PBEsol run on Nb₂CSn MAX phase in P6₃/mmc finished: lattice constant a = 3.232 Å, lattice constant c = 13.75 Å, density = 8.446 g/cm³, mean distance to the nearest neighbour = 2.380 Å; vs experimental value: a = 3.241, c = 13.802 Å (211 MAX phase), density = 8.4 g/cm³ (theoretical density from lattice parameters)
HSE06 run on Cs3KHgSe3 in P31c finished: calculated band gap = 2.5 eV
PBEsol run on orthorhombic LuPtZn in Pnma finished: density = 13.29 g/cm³, states at Fermi level = 0.43 per eV per atom
PBEsol run on beta-cristobalite silica in I4̄2d finished: lowest optical phonon at the zone centre (negative if imaginary) = 123.6 cm⁻¹, mean lattice thermal conductivity at 300 K = 10.15 W/(m K), lattice thermal conductivity along the c axis at 300 K = 9.418 W/(m K); vs experimental value: SiO2 (amorphous, vitreous silica): thermal conductivity = 1.4 W/(m K) (298 K); SiO2 (quartz, P3121): thermal conductivity = 11.1 W/(m K) (single crystal, along c, 311 K, natural mineral)